At the r2SCAN+U level, Rb2V4O9 (P42/m) shows an energy above the hull (EAH) of 0.0 meV atom⁻¹ and a crystallographic density D<sub>x</sub> of 3.61 g/cm^3.
At the r2SCAN+rVV10 level, CsCdInAs2 (C2/m) shows an energy above the hull (EAH) of 30 meV atom⁻¹, an E<sub>coh</sub> of 2.63 eV atom⁻¹ and a crystallographic density D<sub>x</sub> of 5.21 g/cm^3.
At the r2SCAN+rVV10 level, CsPmTiSe4 (P21/m) (remark: 4f levels left out) shows an energy above the hull (EAH) of 17 meV atom⁻¹ and a crystallographic density D<sub>x</sub> of 4.80 g/cm^3.
According to r²SCAN, BaCuBS3 (C2/m) has an energy above the hull (EAH) of 44 meV atom⁻¹, an E<sub>coh</sub> of 4.61 eV atom⁻¹ and a crystallographic density D<sub>x</sub> of 3.86 g/cm^3.
At the r2SCAN+rVV10 level, Cs<sub>2</sub>Hg<sub>3</sub>Sn<sub>2</sub>S<sub>8</sub> (P-1) shows an energy above the hull (EAH) of 0.0 meV atom⁻¹, an E<sub>coh</sub> of 3.02 eV atom⁻¹, a crystallographic density D<sub>x</sub> of 5.19 g/cm^3 and a formation energy per atom including spin-orbit coupling of -0.670 eV atom⁻¹. Measurements on it find a density of 5.207 g/cm³ (triclinic, from X-ray cell).
At the r2SCAN+rVV10 level, ZnIn<sub>2</sub>SeS<sub>3</sub> (P1) shows an energy above the hull (EAH) of 25 meV atom⁻¹, an E<sub>coh</sub> of 3.49 eV atom⁻¹ and a crystallographic density D<sub>x</sub> of 4.56 g/cm^3.
At the r2SCAN+U level, LiUCl<sub>5</sub> (C2/c) shows an energy above the hull (EAH) of 34 meV atom⁻¹ and a crystallographic density D<sub>x</sub> of 3.20 g/cm^3.
At the r²SCAN level, AgS<sub>2</sub>O<sub>7</sub> (P-1) shows an energy above the hull (EAH) of 0.0 meV atom⁻¹, an E<sub>coh</sub> of 3.94 eV atom⁻¹ and a crystallographic density D<sub>x</sub> of 3.09 g/cm^3.
According to r2SCAN+U, AgMn(PO<sub>4</sub>)<sub>2</sub> (P-1) has an energy above the hull (EAH) of 72 meV atom⁻¹ and a crystallographic density D<sub>x</sub> of 3.88 g/cm^3.
According to r2SCAN+rVV10, C12H12N4O2S (P-1) has an energy above the hull (EAH) of 294 meV atom⁻¹, an E<sub>coh</sub> of 4.86 eV atom⁻¹ and a crystallographic density D<sub>x</sub> of 1.59 g/cm^3.
At the r2SCAN+rVV10 level, C<sub>3</sub>HO<sub>6</sub>Tb (Pnma) (remark: 4f levels left out) shows an energy above the hull (EAH) of 73 meV atom⁻¹ and a crystallographic density D<sub>x</sub> of 4.04 g/cm^3.
At the r2SCAN+rVV10 level, C6H6N4O4 (Cc) shows an energy above the hull (EAH) of 525 meV atom⁻¹, an E<sub>coh</sub> of 4.65 eV atom⁻¹ and a crystallographic density D<sub>x</sub> of 1.86 g/cm^3.
At the r2SCAN+rVV10 level, Ba<sub>2</sub>HfSe<sub>4</sub> (P2<sub>1</sub>/m) shows an energy above the hull (EAH) of 86 meV atom⁻¹, an E<sub>coh</sub> of 5.13 eV atom⁻¹, a crystallographic density D<sub>x</sub> of 5.54 g/cm^3 and a formation energy per atom including spin-orbit coupling of -1.996 eV atom⁻¹.
At the r²SCAN level, Sr2CaTeO6 (R-3) shows an energy above the hull (EAH) of 7 meV atom⁻¹, an E<sub>coh</sub> of 5.11 eV atom⁻¹, a crystallographic density D<sub>x</sub> of 5.22 g/cm^3 and a formation energy per atom including spin-orbit coupling of -2.603 eV atom⁻¹.
According to r²SCAN, AgTeOF<sub>3</sub> (P4<sub>2</sub>/n) has an energy above the hull (EAH) of 0.0 meV atom⁻¹, an E<sub>coh</sub> of 3.40 eV atom⁻¹, a crystallographic density D<sub>x</sub> of 5.77 g/cm^3 and a formation energy per atom including spin-orbit coupling of -1.613 eV atom⁻¹.
At the r²SCAN level, Na<sub>5</sub>VO<sub>5</sub> (Pbcm) shows an energy above the hull (EAH) of 0.0 meV atom⁻¹, an E<sub>coh</sub> of 4.29 eV atom⁻¹ and a crystallographic density D<sub>x</sub> of 2.72 g/cm^3.
According to r²SCAN, Li<sub>2</sub>CuO<sub>2</sub> (C2/m) has an energy above the hull (EAH) of 31 meV atom⁻¹, an E<sub>coh</sub> of 4.07 eV atom⁻¹ and a crystallographic density D<sub>x</sub> of 3.98 g/cm^3. Experimentally, Li2CuO2 (Immm) has a density of 3.68 g/cm³ (single crystal, X-ray diffraction).
According to r²SCAN, CsAuSiH<sub>6</sub> (P1) has an energy above the hull (EAH) of 44 meV atom⁻¹, an E<sub>coh</sub> of 2.65 eV atom⁻¹, a crystallographic density D<sub>x</sub> of 3.92 g/cm^3 and a formation energy per atom including spin-orbit coupling of -0.114 eV atom⁻¹.
According to r²SCAN, Ba3CaRe2N6 (P-3m1) has an energy above the hull (EAH) of 0.0 meV atom⁻¹, an E<sub>coh</sub> of 5.32 eV atom⁻¹, a crystallographic density D<sub>x</sub> of 6.08 g/cm^3 and a formation energy per atom including spin-orbit coupling of -0.973 eV atom⁻¹.
According to r²SCAN, AgPd(CO3)2 (P-1) has an energy above the hull (EAH) of 34 meV atom⁻¹, an E<sub>coh</sub> of 4.89 eV atom⁻¹ and a crystallographic density D<sub>x</sub> of 4.93 g/cm^3.
At the r2SCAN+rVV10 level, Sr<sub>4</sub>SbAt<sub>5</sub> (C2/m) shows an energy above the hull (EAH) of 7 meV atom⁻¹, a crystallographic density D<sub>x</sub> of 5.56 g/cm^3 and a formation energy per atom including spin-orbit coupling of -1.496 eV atom⁻¹.
At the r2SCAN+U+rVV10 level, Tl<sub>2</sub>Fe<sub>2</sub>Cl<sub>7</sub> (Cm) shows an energy above the hull (EAH) of 86 meV atom⁻¹, a crystallographic density D<sub>x</sub> of 3.88 g/cm^3 and a formation energy per atom including spin-orbit coupling of -1.046 eV atom⁻¹.
At the r²SCAN level, pure-silica ZSM-23 (SiO<sub>2</sub>) (Pmmn) shows an energy above the hull (EAH) of 20 meV atom⁻¹, an E<sub>coh</sub> of 6.45 eV atom⁻¹ and a crystallographic density D<sub>x</sub> of 1.84 g/cm^3. Experimentally, SiO2 (amorphous, fused quartz glass) has a density of 2.2 g/cm³ (293 K). Experimentally, SiO2 (α-quartz, P3121) has a cohesive energy of 1857 kJ/mol (298 K, atomisation enthalpy at 25 °C).
At the r²SCAN level, CsAgAlF<sub>6</sub> (Pnma) shows an energy above the hull (EAH) of 0.0 meV atom⁻¹, an E<sub>coh</sub> of 4.27 eV atom⁻¹ and a crystallographic density D<sub>x</sub> of 4.61 g/cm^3.